ThCr2Si2 (space group I4/mmm) by DFT-r2SCAN -> net magnetic moment 0.00 μB per formula unit
Co5Si (cobalt silicide) (space group P2/m) by DFT-r2SCAN (remark: another spin order may be lower) -> net magnetic moment 8.18 μB per formula unit